First-principles data

compound & space group & case & theory & remark & result \\
\hline
trigonal Ti$_{10}$BSb$_{6}$ & P-31m, #162 & 121Sb Mössbauer effect & r²SCAN & - & isomer shift at Sb nuclei (InSb standard) 1.93 mm/s; Sb quadrupole interaction eQV_zz 6.14 mm/s; principal EFG component V$_{zz}$ at the Sb site -14.0 ×10²¹ V/m²; Sb quadrupolar asymmetry parameter η$_{Q}$ 0.86 \\
Ca4PtO6 & R-3c & - & r²SCAN & - & largest ω$_{LO}$ among the polar modes 647 cm⁻¹ \\
tetragonal Tl$_{2}$AsCl$_{5}$ & I4mm, #107 & - & r2SCAN+rVV10 & - & average net Bader charge per Tl atom 0.78 e; average net Bader charge per As atom 1.34 e; average net Bader charge per Cl atom -0.58 e \\
orthorhombic Ca$_{3}$C$_{3}$Cl$_{2}$ & Cmcm, #63 & - & r²SCAN & - & E above hull 0.0 meV per atom; cohesion energy 5.21 eV atom⁻¹; crystallographic density D$_{x}$ 2.55 g/cm3 \\
trigonal ordered Cd$_{0.5}$Zn$_{0.5}$Te & P3m1, #156 & (11-20) surface plane, CdZnTe$_{2}$-terminated, with CdZnTe$_{2}$ beneath & r2SCAN+rVV10 & - & specific surface energy 0.32 J m⁻² \\
orthorhombic CuNi$_{2}$Se$_{4}$ & Cmmm, #65 & - & r²SCAN & - & DOS(E$_{F}$) 0.37 per eV per atom \\
rock-salt KH(100) grown on TiO$_{2}$(100) [P4$_{2}$/mnm] & - & - & r2SCAN+rVV10 with HSE06 band edges & - & valence band step from TiO$_{2}$ to KH 2.43 eV; conduction band step from TiO$_{2}$ to KH 3.56 eV \\
orthorhombic RbGaBr$_{4}$ & Pnma, #62 & - & r2SCAN+rVV10 & - & E above hull 11 meV per atom; cohesion energy 2.99 eV atom⁻¹; crystallographic density D$_{x}$ 3.77 g/cm3 \\
Ga2Al3As3Sb2 & Imm2 & +3% biaxial strain in the (001) plane, other dimensions held & HSE & - & lowest zone-centre optic mode frequency (negative when imaginary) 57.85 cm⁻¹ \\
orthorhombic strontium thioindate (SrIn$_{2}$S$_{4}$) & Fddd, #70 & In on the S site, 32h position, fractional coordinates 0.02, -0.0, 0.66 & r2SCAN+rVV10 with HSE06 band edges & further charges may be stable & charge-state transition level (2+/+) under the CBM 1.97 eV; charge-state transition level (+/0) referenced to the VBM 2.35 eV; charge-state transition level (+/0) under the CBM 0.87 eV; charge-state transition level (0/-) referenced to the VBM 2.45 eV; charge-state transition level (0/-) under the CBM 0.77 eV \\
CuC4N2H4Cl2 & C2/m & sheet, 2 layers & PBEsol+DMFT & - & largest screened d-shell local moment in the paramagnetic phase 0.758 μ_B; largest equal-time local magnetic moment of any d shell 0.887 μ_B \\
hexagonal Zr$_{3}$Co$_{2}$Zn$_{3}$ & P-62m, #189 & - & r²SCAN & - & Zr 4d electron count per atom (filled states) 3.4; occupied Zr 4d band centre relative to E$_{F}$ -2.17 eV; Co 3d electron count per atom (filled states) 7.9; occupied Co 3d band centre relative to E$_{F}$ -2.10 eV; Zn 3d electron count per atom (filled states) 9.9; occupied Zn 3d band centre relative to E$_{F}$ -7.27 eV \\
tetragonal AIS & - & Mo atom occupying an Ag lattice site & the study of a defect (r2SCAN, along one configuration coordinate) & - & FWHM of the defect emission band at room temperature 0.33 eV; defect electron-phonon coupling strength (Huang-Rhys S) 14.3 \\
monoclinic La$_{5}$Ti$_{4}$O$_{15}$ & P2$_{1}$/c, #14 & - & r2SCAN+U & - & volume magnetization μ$_{0M}$ 0.039 T \\
monoclinic Na$_{2}$LiNpS$_{4}$ & P2/m, #10 & - & r²SCAN & - & average Bader volume per Na atom 9.2 Å^3; average Bader volume per Li atom 3.9 Å^3; average Bader volume per Np atom 18.1 Å^3; average Bader volume per S atom 32.4 Å^3 \\
rhombohedral CaAl$_{2}$Sb$_{2}$O$_{7}$ & R32, #155 & - & HSE & - & E$_{f}$ -2.37 eV atom⁻¹ \\